Pd13Te2 (#2); PBEsol+DMFT at 600 K with a fixed double counting; smaller of the magnetic-ion shares of the valence and conduction band edge states in DMFT, taken as 0 when no gap exists or a wide band sets it: 0.00 %
CaBi2HfO6 (R3), Hf vacancy, in the growth that favours it most; r2SCAN with HSE06 band edges; defect formation energy E^f for a mid-gap Fermi level: 0.92 eV
ScAlN2 (Pmc21); HSE06 hybrid DFT; computed smallest direct gap: 4.27 eV; computed band gap with SOC: 4.23 eV
Ti4O3N2 (#59); r2SCAN meta-GGA; ΔHf: -2.60 eV/atom
Sr3Pd8Bi (#160); r2SCAN meta-GGA; number of electrons in occupied 4d states per Pd atom: 9.5; normalized first moment of the occupied Pd 4d projected density of states about EF: -2.55 eV; number of electrons in occupied 6s states per Bi atom: 1.8; normalized first moment of the occupied Bi 6s projected density of states about EF: -11.10 eV; number of electrons in occupied 6p states per Bi atom: 3.3; normalized first moment of the occupied Bi 6p projected density of states about EF: -3.28 eV
V4MnRu3 (P4/mmm); r2SCAN meta-GGA; interband imaginary permittivity ε″ at 0.5 eV: 74; interband imaginary permittivity ε″ at 0.75 eV: 39; interband imaginary permittivity ε″ at 1 eV: 31; interband imaginary permittivity ε″ at 1.25 eV: 32; interband imaginary permittivity ε″ at 1.5 eV: 29; interband imaginary permittivity ε″ at 2 eV: 31
Y2RuAgC (#123); MS-PBEl; ΔHf: -0.42 eV/atom
SrCa2Cu (#123); r2SCAN meta-GGA; average Bader volume of Sr: 34.7 Å3; average Bader volume of Ca: 22.7 Å3; average Bader volume of Cu: 41.8 Å3
Y2Au3ZnAl4 (#115); r2SCAN meta-GGA; Fermi-level DOS including spin-orbit effects: 0.37 per eV per atom
yttrium gallium garnet (#230), Y(i) defect; HSE06 hybrid DFT (remark: further charges may be stable); trap level Et − Ev (+/3+): 4.11 eV; trap depth Ec − Et (+/3+): 1.24 eV; trap level Et − Ev (0/+): 5.32 eV; trap depth Ec − Et (0/+): 0.03 eV
Y2BiRuO8 (#65); r2SCAN meta-GGA; computed smallest direct gap: 0.31 eV; computed band gap with SOC: 0.28 eV
arsenic oxytrifluoride (#1); r2SCAN meta-GGA; index of refraction (polarization at polar angle 81° from z, azimuth −89° from x): 1.463; index of refraction (polarization at polar angle 9° from z, azimuth 77° from x): 1.494; index of refraction (polarization at polar angle 88° from z, azimuth −179° from x): 1.604
N2H8AtCl (#216); r2SCAN meta-GGA; frequency of the lowest Γ-point optical mode (negative values denote imaginary frequencies): 69.06 cm-1; one-third of the trace of the high-frequency dielectric tensor: 3.124; directionally averaged long-wavelength refractive index: 1.767; linear birefringence (e-ray index minus o-ray index): 0.000
HgCd2Te3 (#9), Na(i) defect; a hydrogen-like model (on r2SCAN+rVV10's band mass) (remark: a hydrogen-like estimate); depth of the donor charge transition level from the CBM: 0.01 eV; ionisation energy of the defect's deepest level with respect to the closer band edge: 0.01 eV
Eu(SeO3)Cl (#62); r2SCAN meta-GGA; mean atoms-in-molecules (AIM) charge on Eu: 2.16 e; mean atoms-in-molecules (AIM) charge on Se: 2.13 e; mean atoms-in-molecules (AIM) charge on Cl: -0.73 e; mean atoms-in-molecules (AIM) charge on O: -1.19 e
Cs2NpI5Br (#107); r2SCAN+rVV10 shifted to the HSE06 gap; computed offset of the absorption onset above the band gap: 0.09 eV; photon energy hν at the 10 per micron onset of direct absorption: 3.01 eV; optical absorption coefficient for vertical transitions at a wavelength of 589 nm: 0.00 per μm; ideal solar cell efficiency η (thickness L = 0.5 μm, direct absorption): 16.0 %
Cs2MoBrCl5 (#107); r2SCAN+U+rVV10 shifted to the HSE06 gap; long-wavelength index of refraction: 1.92; ε∞: 3.68; index of refraction n for 589 nm light: 2.03; long-wavelength birefringence: 0.057; refractive-index anisotropy at 589 nm: 0.128; photon energy hν at the 1 per micron onset of direct absorption: 2.52 eV
Ta3TeSeS4, two-dimensional structure; rSCAN (remark: doubtful); electron work function: 4.73 eV
ordered ScNi2Si0.5Ge0.5C (#38); DFT (PBEsol); V/N: 12.3 A^3/atom
Na4AuIBrCl (#10); DFT (PBEsol); V/N: 26.7 A^3/atom
TlSrScBr6 (#163); r2SCAN+rVV10; magnitude of e²qQ/h at the Br site: 86.6 MHz; max. NQR freq. (Br): 47.2 MHz
Ti2Ni3Si4 (110) (#64), thickness t = 4.7 Å; r2SCAN meta-GGA; computed E_gap: 0.00 eV
ordered CdSn0.5Si0.5P2 (#82), V(P) defect; r2SCAN with HSE06 band edges; PL band width W(300 K) for electron capture by the +1 state: 0.32 eV
K2Cu2PuSe4 (#12); r2SCAN+rVV10; CBM effective mass: 5.60 m0
BaPd2Zn2 (I4/mmm); r2SCAN meta-GGA; resistivity × MFP, worst axis: 31.6 ×10⁻¹⁶ Ω m²
Hf4AuC2S (P-6m2); r2SCAN meta-GGA; V/N: 15.6 A^3/atom
TlInH2S2 (P-1); SOGGA (remark: doubtful: it includes the strain energy of another functional's geometry); mixing energy relative to InHS and TlHS in the P-1 structure: -18.66 meV per atom
Ag3HgSe2 (#155); DFT (PBEsol); V/N: 21.7 A^3/atom
BaLaAgSe3 (#63); r2SCAN+rVV10; elastic stiffness C11: 95.0 GPa; elastic stiffness C12: 33.9 GPa; elastic stiffness C13: 23.4 GPa; elastic stiffness C22: 63.2 GPa; elastic stiffness C23: 28.7 GPa; elastic stiffness C33: 82.7 GPa
BaPt5Au7 (#44); r2SCAN meta-GGA; number of electrons in occupied 5p states per Ba atom: 6.0; normalized first moment of the occupied Ba 5p projected density of states about EF: -12.97 eV; number of electrons in occupied 5d states per Pt atom: 9.1; normalized first moment of the occupied Pt 5d projected density of states about EF: -2.84 eV; number of electrons in occupied 5d states per Au atom: 9.7; normalized first moment of the occupied Au 5d projected density of states about EF: -4.06 eV
CuAg2Zn (#44); r2SCAN meta-GGA; ΔHf: 0.02 eV/atom
Zr4InC2S (#187); r2SCAN meta-GGA; intraband plasma frequency: 2.99 eV; square root of the mean-square Fermi velocity: 5.30 ×10⁵ m/s; product of resistivity and mean free path: 29.6 ×10⁻¹⁶ Ω m²; minimum plasma frequency: 1.85 eV; largest principal plasma frequency: 3.42 eV; ρλ product along the best axis: 22.8 ×10⁻¹⁶ Ω m²